Calculated properties

When BiCoSnO5 (#15) is calculated with HSE, the ε∞ is 5.26, the optical index n is 2.29, the birefringence is 0.205, the optical reflectivity at photon energies below Eg is 0.154 and the electronic polarisability is 15.0 Å³ per formula unit.

We ran HSE on HfPdAgAl (#216) and found that its lowest zone-center optical phonon frequency (negative if imaginary) is 97.97 cm-1.

We ran HSE06 + spin-orbit coupling on holes in SnB4O7 (Pmn21) and found that its maximum PF/τ at 300 K is 5.5 ×10¹⁰ W/(m K² s), its maximum PF/τ at 600 K is 18 ×10¹⁰ W/(m K² s) and its maximum PF/τ at 900 K is 32 ×10¹⁰ W/(m K² s).

When CoPd3Cu (#12) is calculated with r²SCAN, the logarithmic derivative of the magnetic moment with respect to volume is -0.06 and the bulk modulus is 172 GPa.

When Y5AlS4 (#87) is calculated with r²SCAN, the elastic stiffness constant C11 is 179 GPa, the elastic stiffness constant C12 is 39.9 GPa, the elastic stiffness constant C13 is 24.1 GPa, the elastic stiffness constant C33 is 202 GPa, the elastic stiffness constant C44 is 37.3 GPa and the elastic stiffness constant C66 is 53.0 GPa.

We ran r2SCAN shifted to the HSE06 gap on LiInSi2O6 (C2/c) and found that its direct absorption edge (α = 1 μm⁻¹) is 5.92 eV, its calculated offset of the absorption onset above the band gap is 0.23 eV, its direct absorption edge (α = 10 μm⁻¹) is 7.09 eV, its direct contribution to the absorption coefficient at 589 nm is 0.00 per μm and its ideal PCE at 0.5 μm absorber thickness (direct transitions only) is 0.0 %.

When Lu2Ga (I4/mmm) (on the lattice of Y2Ga) is calculated with r²SCAN, the average nearest-neighbor distance ⟨dNN⟩ is 3.118 Å and the mean distance between the lutetium site and the 13 closest atoms is 3.462 Å.

When CsNaLiBr3 (#63) is calculated with r2SCAN+rVV10, the E_above_hull is 4 meV/atom, the atomization energy per atom is 3.19 eV atom⁻¹ and the theoretical density is 3.64 g/cm3.

We ran r²SCAN on ordered ZrGe0.5Si0.5O4 (#82) and found that its lowest zone-center optical phonon frequency (negative if imaginary) is 168.8 cm-1, its average lattice thermal conductivity at 300 K is 11.93 W/mK, its phonon thermal conductivity κph in the plane normal to c at 300 K is 13.46 W/mK, its κL along the c axis at 300 K is 8.868 W/mK and its Tr(κL)/3 at 300 K with zero isotopic mass variance is 12.12 W/mK.

When ordered Ba1.5Sr0.5MnO3 (#5) is calculated with LDA (remark: doubtful: it includes the strain energy of another functional's geometry), the ΔHf is -2.65 eV atom⁻¹.

When Zr2Si (I4/mcm) is calculated with r²SCAN, the electron–phonon mass-enhancement parameter λ is 0.23, the relative contribution of the three lowest phonon branches to λ is 18 %, the Tc is 0.00 K, the anisotropic Tc is 0.00 K, the phonon-enhanced Sommerfeld coefficient is 3.8 mJ/(K² mol of formula units) and the DOS at EF summed over both spin channels is 0.43 per eV per atom.

When AgSc6S4 (Cmcm) is calculated with r²SCAN, the Im ε_inter at ħω = 0.5 eV is 63, the Im ε_inter at ħω = 0.75 eV is 35, the Im ε_inter at ħω = 1 eV is 28, the Im ε_inter at ħω = 1.25 eV is 27, the Im ε_inter at ħω = 1.5 eV is 17 and the Im ε_inter at ħω = 2 eV is 10.